Computed values

compound & symmetry & case & theory & remark & result \\
\hline
PbPuBr6 & C2/m & - & r2SCAN+rVV10 & - & number of electrons in occupied 6s states per Pb atom 2.0; lead 6s band centre (filled states only, valence band top at zero) -6.58 eV; number of electrons in occupied 6p states per Pb atom 1.3; number of electrons in occupied 6d states per Pu atom 2.3; number of electrons in occupied 5f states per Pu atom 5.0; plutonium 5f band centre (filled states only, valence band top at zero) -1.52 eV \\
ZB GaAs & - & silicon substituting for gallium, optimal growth conditions for forming the defect & r2SCAN with HSE06 band edges & further charges may be stable & formation energy at the VBM for charge state +1 -0.28 eV; formation energy at the VBM for charge state 0 1.07 eV \\